We ran DFT-r2SCAN on sulvanite-type copper tantalum selenide and found that its ε∞ is 6.56, its ε_ionic is 0.26, its real part of the refractive index is 2.56, its optical birefringence is 0.000, its below-bandgap Fresnel reflectance is 0.192 and its αel is 28.3 Å³ per formula unit.

When Sr2La2O5 in Cmce is calculated with DFT-r2SCAN, the ε∞ is 4.23, the ε_ionic is 25.9, the real part of the refractive index is 2.06, the optical birefringence is 0.074, the below-bandgap Fresnel reflectance is 0.119 and the αel is 17.8 Å³ per formula unit.

We ran DFT-r2SCAN on SnGe2Si in I-42d and found that its ε∞ is 16.2, its ε_ionic is 0.34, its real part of the refractive index is 4.02, its optical birefringence is 0.029, its below-bandgap Fresnel reflectance is 0.362 and its αel is 19.6 Å³ per formula unit.

We ran DFT-HSE06 on RbMg(CO3)F in P-62m and found that its ε∞ is 2.30, its real part of the refractive index is 1.52, its optical birefringence is 0.117, its below-bandgap Fresnel reflectance is 0.042 and its αel is 6.66 Å³ per formula unit.